Calculated properties

r2SCAN+rVV10 gives rhombohedral MnTi3S8 (R-3m) an energy above the ground-state hull of 29 meV atom⁻¹, a cohesion energy of 4.88 eV/atom, a total DOS at the Fermi energy of 0.02 per eV per atom, a bare Sommerfeld coefficient of 0.6 mJ/(mol K²) and a crystallographic density Dx of 3.22 g cm⁻³.

r2SCAN+U gives triclinic Ce4Pu3O12 (P-1) an energy above the ground-state hull of 0.0 meV atom⁻¹, a total DOS at the Fermi energy of 1.05 per eV per atom, a bare Sommerfeld coefficient of 46.7 mJ/(mol K²), a crystallographic density Dx of 8.38 g cm⁻³ and a total DOS at the Fermi energy calculated with SOC of 0.98 per eV per atom.

r2SCAN meta-GGA predicts that monoclinic Y2AgGe (P21/m) has an energy above the ground-state hull of 64 meV atom⁻¹, a cohesion energy of 4.41 eV/atom, a total DOS at the Fermi energy of 0.55 per eV per atom, a bare Sommerfeld coefficient of 5.16 mJ/(mol K²) and a crystallographic density Dx of 6.20 g cm⁻³.

r2SCAN+rVV10 predicts that tetragonal CeAsTe (I4/mmm) has an energy above the ground-state hull of 28 meV atom⁻¹, a cohesion energy of 4.69 eV/atom, a total DOS at the Fermi energy of 0.74 per eV per atom, a bare Sommerfeld coefficient of 5.25 mJ/(mol K²), a crystallographic density Dx of 7.17 g cm⁻³ and a spin-orbit-corrected formation energy per atom of -1.386 eV/atom.

r2SCAN meta-GGA predicts that TiW2Cr (F-43m) has an energy above the ground-state hull of 119 meV atom⁻¹, a cohesion energy of 5.96 eV/atom, a total DOS at the Fermi energy of 0.88 per eV per atom, a bare Sommerfeld coefficient of 8.28 mJ/(mol K²), a crystallographic density Dx of 12.94 g cm⁻³ and a spin-orbit-corrected formation energy per atom of 0.081 eV/atom.

r2SCAN meta-GGA gives tetragonal CaAu3Ge (I4mm) an energy above the ground-state hull of 50 meV atom⁻¹, a cohesion energy of 3.72 eV/atom, a total DOS at the Fermi energy of 0.36 per eV per atom, a bare Sommerfeld coefficient of 4.30 mJ/(mol K²), a crystallographic density Dx of 11.04 g cm⁻³ and a spin-orbit-corrected formation energy per atom of -0.479 eV/atom.

r2SCAN meta-GGA predicts that tetragonal Y2Zn5Al3 (P-4m2) has an energy above the ground-state hull of 66 meV atom⁻¹, a cohesion energy of 3.01 eV/atom, a total DOS at the Fermi energy of 0.32 per eV per atom, a bare Sommerfeld coefficient of 7.5 mJ/(mol K²) and a crystallographic density Dx of 5.32 g cm⁻³.

r2SCAN+rVV10 predicts that tetragonal Mg2InBi2 (P4/mbm) has an energy above the ground-state hull of 148 meV atom⁻¹, a cohesion energy of 2.34 eV/atom, a total DOS at the Fermi energy of 0.34 per eV per atom, a bare Sommerfeld coefficient of 4.00 mJ/(mol K²), a crystallographic density Dx of 7.17 g cm⁻³ and a spin-orbit-corrected formation energy per atom of -0.053 eV/atom.

r2SCAN meta-GGA gives orthorhombic Sr2Zn2In (Cmmm) an energy above the ground-state hull of 27 meV atom⁻¹, a cohesion energy of 2.13 eV/atom, a total DOS at the Fermi energy of 0.49 per eV per atom, a bare Sommerfeld coefficient of 5.80 mJ/(mol K²) and a crystallographic density Dx of 4.97 g cm⁻³.

r2SCAN meta-GGA gives Mg6Rh2Au (P-3m1) an energy above the ground-state hull of 65 meV atom⁻¹, a cohesion energy of 3.12 eV/atom, a total DOS at the Fermi energy of 0.45 per eV per atom, a bare Sommerfeld coefficient of 9.54 mJ/(mol K²), a crystallographic density Dx of 5.92 g cm⁻³ and a spin-orbit-corrected formation energy per atom of -0.394 eV/atom.

r2SCAN+rVV10 predicts that orthorhombic BaPdBi2 (Cmmm) has an energy above the ground-state hull of 49 meV atom⁻¹, a cohesion energy of 3.65 eV/atom, a total DOS at the Fermi energy of 0.17 per eV per atom, a bare Sommerfeld coefficient of 1.56 mJ/(mol K²), a crystallographic density Dx of 8.98 g cm⁻³ and a spin-orbit-corrected formation energy per atom of -0.690 eV/atom.

r2SCAN meta-GGA gives tetragonal TaV4W5 (P4/mmm) an energy above the ground-state hull of 54 meV atom⁻¹, a cohesion energy of 6.71 eV/atom, a total DOS at the Fermi energy of 0.81 per eV per atom, a bare Sommerfeld coefficient of 19.0 mJ/(mol K²), a crystallographic density Dx of 14.52 g cm⁻³ and a spin-orbit-corrected formation energy per atom of -0.055 eV/atom.